Simulation summary

formula; symmetry; case; method; remark; result
wolframite-type InVO4; P2/c; Cl on O's site, site 4g at 0.25 0.12 0.61; r²SCAN with HSE06 band edges; further charges may be stable; "zero-phonon line for hole capture in charge state 0 2.54 eV; Franck–Condon shift for hole capture at charge 0 0.61 eV; average phonon energy ⟨ħω⟩ for hole trapping at a defect of charge 0 68 meV; lower limit on the Huang–Rhys factor for hole capture by a center of charge 0 8.9; classical hole capture barrier (q = 0) 1.54 eV; PL peak position for radiative hole capture by the 0 charge state 1.94 eV"
Bi3NbO7; C2221; holes; r²SCAN + spin-orbit coupling; -; "maximum PF/τ at 300 K 15 ×10¹⁰ W/(m K² s); maximum PF/τ at 600 K 19 ×10¹⁰ W/(m K² s); maximum PF/τ at 900 K 19 ×10¹⁰ W/(m K² s)"
Al2LaB28; P1; -; r2SCAN; -; "mean atoms-in-molecules (AIM) basin volume for La 17.3 Å^3; mean atoms-in-molecules (AIM) basin volume for Al 5.5 Å^3; mean atoms-in-molecules (AIM) basin volume for B 8.0 Å^3"
CrFeRu2; P4/mmm; -; r²SCAN + spin-orbit coupling; -; "μ_orb of Cr (spins ∥ c) -0.006 μ_B; local orbital moment on Cr for spin quantisation along the a axis -0.004 μ_B"
PtCuCl5; C2/c; -; r²SCAN+U+rVV10; -; "interband ε2 at 0.5 eV 6.2; interband ε2 at 0.75 eV 5.7; interband ε2 at 1 eV 3.9; interband ε2 at 1.25 eV 3.3; interband ε2 at 1.5 eV 4.4; interband ε2 at 2 eV 5.3"
Ga2Co5Mn; P4/mmm; -; r2SCAN; -; "D_calc 8.74 g/cm³; signed distance to the hull of all other phases (positive above) 43 meV per atom; cohesive energy of the solid 4.22 eV atom⁻¹; density of states at the Fermi level 0.41 per eV per atom"
CuCaP; P6_3/mmc; p-type transport; HSE06 + spin-orbit coupling; -; "maximum PF/τ at 300 K 5.1 ×10¹⁰ W/(m K² s); maximum PF/τ at 600 K 15 ×10¹⁰ W/(m K² s); maximum PF/τ at 900 K 27 ×10¹⁰ W/(m K² s)"
Pt3SnZrSe10; P3m1; under 1.5 GPa pressure; rVV10; -; frequency of the lowest Γ-point optical mode (negative values denote imaginary frequencies) 19.79 1/cm
TaHf2ScC4; R-3m; -; r2SCAN; -; "transport spin polarization (negative if minority spins dominate) 0.00 %; smallest unscreened plasma frequency for any polarisation direction 3.24 eV; ħω_p (largest principal component) 3.62 eV; ρλ product 25.7 10⁻¹⁶ Ω m²; ρλ along the best axis 23.4 10⁻¹⁶ Ω m²; ρλ along the worst axis 32.2 10⁻¹⁶ Ω m²"
Ta3Sc2MgN6; C2/m; -; r2SCAN; -; formation energy per atom -1.59 eV atom⁻¹
Bi3Zn2Ca2Sr2As; Cm; -; PET-OMat-S (machine-learned potential); -; formation energy per atom -0.74 eV atom⁻¹
CaS2O7; P-1; -; r2SCAN; -; formation energy per atom -1.92 eV atom⁻¹
AlCdAgTe3(0 1 0) surface; Cm; -; r2SCAN; -; surface energy σ 0.26 J/m2
Y7LaO12; I2_12_12_1; p-type transport; HSE06 + spin-orbit coupling; -; "maximum PF/τ at 300 K 6.3 ×10¹⁰ W/(m K² s); maximum PF/τ at 600 K 7.4 ×10¹⁰ W/(m K² s); maximum PF/τ at 900 K 8.7 ×10¹⁰ W/(m K² s)"
YTa3O9; P21/m; -; r2SCAN; -; "Vzz(Y) 4.57 ×10²¹ V/m²; η of the EFG at Y 0.55"
Fe7As16; C2/m; -; r2SCAN; -; "D_calc 7.28 g/cm³; cohesive energy of the solid 3.47 eV atom⁻¹; density of states at the Fermi level 0.047 per eV per atom"
AlLuO3; Ia-3; -; HSE06; -; calculated band gap 6.25 eV
CuNiSr2As2; P-6m2; -; r2SCAN; -; "e-ph resistivity at 300 K (I ∥ ab) 16.72 μΩ-cm; λe-ph 0.222; mean free path of electrons at 300 K 9.851 nm"
Zr6C5; C2/m; in the unit cell of Ti6C5; r2SCAN; -; "λe-ph 0.242; mean free path of electrons at 300 K 17.19 nm"
CaAsP; C2; -; r2SCAN; -; "Vzz(As) -28.8 ×10²¹ V/m²; η of the EFG at As 0.42; size of the As NMR quadrupolar coupling CQ 216 MHz; highest As NQR frequency 111 MHz; Vzz(P) -10.8 ×10²¹ V/m²; η of the EFG at P 0.57"
langasite-type SnGa5La3O14; -; p-type transport; r²SCAN + spin-orbit coupling; -; "maximum PF/τ at 300 K 13 ×10¹⁰ W/(m K² s); maximum PF/τ at 600 K 16 ×10¹⁰ W/(m K² s); maximum PF/τ at 900 K 15 ×10¹⁰ W/(m K² s)"
Sb4O2S2TeSe; Cm; -; SevenNet-0+D3(BJ) (machine-learned potential); -; formation energy per atom -0.62 eV atom⁻¹
Ga4SiSb2Te; I-42m; -; HSE06; -; calculated band gap 1.05 eV
NaCs2Cl3; Cmcm; -; r²SCAN + spin-orbit coupling; -; "valence-band spin splitting Δv 0.00 meV; spin-splitting parameter α of the valence band 0.00 eV Å; energy separation of the spin-split conduction bands 0.00 meV; CB spin-splitting coefficient α 0.00 eV Å"